Simulation summary

Formula	Space group	Theory	Total magnetic moment per formula unit [μB]
MnPtS₄	Imma	DFT (r2SCAN)	0.00